Computed values

[MACE-MPA-0 (machine-learned potential)] ordered W0.25Mo0.75Se2 (Cm, No. 8) (remark: doubtful: it includes the strain energy of another functional's geometry): formation energy per atom = -0.64 eV per atom
[r2SCAN] NaGeO(AsO4) (C2/c): hole mass 10° off the ab-plane normal = 2.3 m₀, m_h* (10° from a) = 4.2 m₀, m_h* (∥ b) = 13 m₀
[r²SCAN+rVV10] Cs3Au7 (Cmmm, No. 65), (110) face: E_surf = 0.48 J m-2
[r2SCAN] HfBi (P213): R at λ = 450 nm = 49 %, R at λ = 550 nm = 48 %, R at λ = 633 nm = 48 %, R at λ = 650 nm = 48 %
[r2SCAN] CaAg2 (Imma): average self-force constant of Ca = 48 N/m, average self-force constant of Ag = 68 N/m
[HSE06] NaNi(NO3)2 (R-3, No. 148): max. abs. magnetic moment per Ni atom (within atomic spheres) = 1.63 μ_B, max. abs. magnetic moment per N atom (within atomic spheres) = 0.15 μ_B
[r²SCAN+U] MnSc2TeO8 (Cmmm, No. 65): c_v at 298 K = 0.543 J/(g K)
[r2SCAN] Ru6Al5Si (Cmmm, No. 65): electronic density of states near the Fermi level (within about 0.4 eV) = 0.620 states/eV per atom
[r²SCAN+rVV10] K4MgI6 (Im-3m, No. 229): compression modulus = 12 GPa
[r2SCAN] Heusler Ru2VGa, (111) face, top layer a half-occupied layer of Ru, then V: workfunction = 4.18 eV
[r2SCAN] CaNiGe (P4/nmm, No. 129): one-dimensional rms displacement of Ca atoms at 0 K = 0.051 angstrom, one-dimensional rms displacement of Ni atoms at 0 K = 0.050 angstrom, one-dimensional rms displacement of Ge atoms at 0 K = 0.043 angstrom
[r²SCAN+rVV10] ordered Cs0.5Rb0.5HCl2 (I422, No. 97): DOS effective mass m_d* of the conduction band = 0.44 m₀, effective density of states at the conduction band edge at 300 K = 7.4e+18 cm⁻³, energy of the next conduction band above the lowest one = 0.86 eV, effective mass of a hole (m*_h) = 2.3 m₀, DOS effective mass m*_DOS (holes) = 7.3 m₀, effective DOS N_v (T = 300 K) = 4.9e+20 cm⁻³